Computed values

Task: estimate the r2SCAN result for the (331) surface of TiCo6Al (Fm-3m).
Answer: γ_surf 2.52 J m⁻²

Q: What does r2SCAN give for YInN₂(010) surface (Pna2₁, No. 33)?
A: The γ_surf is 1.39 J m⁻².

Task: estimate the PET-OMat-S+D3(BJ) (machine-learned potential) result for AgZnPS₄(100) surface (I-4, No. 82) (5.7 Å thick layer).
Answer: γ_surf 0.43 J m⁻²

Task: estimate the r2SCAN result for WMoOsB(010) surface (Cmc2₁, No. 36).
Answer: γ_surf 2.80 J m⁻²